We ran r2SCAN+rVV10 on Sc2SnTe4 in Pnma and found that its unit-cell volume (Z = 4) is 843.1 Å³. When monoclinic Si₂O₃ClF in Pc is calculated with r2SCAN+rVV10, the conventional cell volume is 242.1 Å³, the number of atoms in the cell is 14 and the volume per atom is 17.29 Å³.